SrSnS2 [Cm], electrons
functional: HSE06+SOC
largest ratio of power factor to scattering time at 900 K with a thermopower of at least 100 μV/K in magnitude: 27 ×10¹⁰ W/(m K² s)

LaGdZn2As2O2 [P4mm]
functional: HSE06
theoretical electronic band gap: 1.53 eV

MgLi2SiSTe3 [Cm]
functional: PBEsol
G_VRH: 11.82 GPa
Hill-averaged Young's modulus: 31.63 GPa
maximum phonon frequency at Γ (simulation cell): 462.9 cm⁻¹
ν_H: 0.338
isotropic aggregate V_P: 3.605 km s⁻¹
speed of sound (shear waves, polycrystal): 1.783 km s⁻¹

Sr2Ir4InGa3 [P-4m2]
functional: r2SCAN
volume: 19.8 A^3/atom

RbKCd2Br6 [C2/c]
functional: r2SCAN+rVV10
⟨V_Bader⟩(Rb): 26.5 Å^3
⟨V_Bader⟩(K): 22.1 Å^3
⟨V_Bader⟩(Cd): 19.8 Å^3
⟨V_Bader⟩(Br): 39.4 Å^3

Zn4GaSn [F-43m]
functional: r2SCAN
electric field gradient V_zz at Zn: -3.12 ×10²¹ V/m²
asymmetry parameter of the electric field gradient at Zn: 0.00
size of the Zn NMR quadrupolar coupling C_Q: 9.21 MHz
position of the highest-frequency peak in the zinc NQR spectrum: 2.76 MHz
electric field gradient V_zz at Ga: 0.00 ×10²¹ V/m²
electric field gradient V_zz at Sn: 0.00 ×10²¹ V/m²

Zr6ZnSn(110) [Pm-3], terminated by ZnSn over 2 Zr
functional: r2SCAN
WF: 4.44 eV

Zr3Ni2Rh2As4 [Pm]
functional: r2SCAN
4d-projected local density of states at the Fermi level per eV per zirconium atom: 0.82
3d-projected local density of states at the Fermi level per eV per nickel atom: 0.66
4d-projected local density of states at the Fermi level per eV per rhodium atom: 1.15
4s-projected local density of states at the Fermi level per eV per arsenic atom: 0.020
4p-projected local density of states at the Fermi level per eV per arsenic atom: 0.37